First-principles data

When glassy silicon calcium oxynitride (Ca/(Si+Ca) = 0.21, N/(N+O) = 0.18) is calculated with r2SCAN+rVV10 (remark: a learned potential made the glass), the average Born effective charge of Ca is 2.36 e, the average Born effective charge of N is -2.04 e, the average Born effective charge of O is -1.74 e and the average Born effective charge of Si is 3.11 e.

When amorphous Al41B37Mg22 oxide is calculated with r2SCAN+rVV10 (remark: a learned potential made the glass), the average Born effective charge of Al is 2.73 e, the average Born effective charge of B is 2.13 e, the average Born effective charge of Mg is 2.04 e and the average Born effective charge of O is -1.70 e.

When amorphous As50Ga17Se33 is calculated with r2SCAN+rVV10 (remark: a learned potential made the glass), the average Born effective charge of As is 0.33 e, the average Born effective charge of Ga is 2.59 e and the average Born effective charge of Se is -1.81 e.

When glassy silicon yttrium oxynitride (Y/(Si+Y) = 0.28, N/(N+O) = 0.1) is calculated with r2SCAN+rVV10 (remark: a learned potential made the glass), the average Born effective charge of N is -2.17 e, the average Born effective charge of O is -1.87 e, the average Born effective charge of Si is 3.25 e and the average Born effective charge of Y is 3.65 e.

When glassy Al0.39Ta0.36Ti0.25O1.98 is calculated with r2SCAN+rVV10 (remark: a learned potential made the glass), the average Born effective charge of Al is 3.18 e, the average Born effective charge of O is -2.25 e, the average Born effective charge of Ta is 5.75 e and the average Born effective charge of Ti is 4.66 e.

We ran r2SCAN+rVV10 on glassy Ge0.2Te0.5Se0.25S0.05 (remark: a learned potential made the glass) and found that its average Born effective charge of Ge is 2.52 e, its average Born effective charge of S is -1.91 e, its average Born effective charge of Se is -1.44 e and its average Born effective charge of Te is -0.11 e.

We ran r2SCAN+rVV10 on amorphous Al57Si36P7 oxide (remark: a learned potential made the glass) and found that its average Born effective charge of Al is 2.72 e, its average Born effective charge of O is -1.67 e, its average Born effective charge of P is 3.54 e and its average Born effective charge of Si is 3.13 e.

We ran r2SCAN+rVV10 on glassy silicon yttrium oxynitride (Y/(Si+Y) = 0.39, N/(N+O) = 0.27) (remark: a learned potential made the glass) and found that its average Born effective charge of N is -2.37 e, its average Born effective charge of O is -2.03 e, its average Born effective charge of Si is 3.17 e and its average Born effective charge of Y is 3.69 e.

When glassy Zr0.89Ta0.11O2.06 is calculated with r2SCAN+rVV10 (remark: a learned potential made the glass), the average Born effective charge of O is -2.57 e, the average Born effective charge of Ta is 5.78 e and the average Born effective charge of Zr is 5.22 e.

We ran r2SCAN+rVV10 on amorphous Si77B23 oxide (remark: a learned potential made the glass) and found that its average Born effective charge of B is 2.20 e, its average Born effective charge of O is -1.57 e and its average Born effective charge of Si is 3.21 e.

We ran r2SCAN+rVV10 on glassy Si0.39Te0.11Se0.5 (remark: a learned potential made the glass) and found that its average Born effective charge of Se is -1.23 e, its average Born effective charge of Si is 1.80 e and its average Born effective charge of Te is -0.80 e.